Calculated properties

compound & symmetry & method & result \\
\hline
triclinic C$_{9}$H$_{16}$ClNO$_{5}$ & P$\bar{1}$ & r²SCAN+rVV10 & a-axis hole effective mass 2.2 m_0 \\
orthorhombic Rb$_{4}$At$_{3}$Br & Cmmm & r²SCAN+rVV10 & hole effective mass along the c axis 1.2 m_0; hole mass along the b-axis 9.4 m_0; a-axis hole effective mass 12 m_0 \\
orthorhombic potassium palladium zirconium fluoride (KPdZrF$_{7}$) & Pnna & r2SCAN meta-GGA & hole effective mass along the c axis 8.4 m_0; a-axis hole effective mass 15 m_0 \\
orthorhombic rubidium gold selenide (RbAuSe) & Pmma & r²SCAN+rVV10 & a-axis hole effective mass 0.16 m_0; hole effective mass along the c axis 1.2 m_0 \\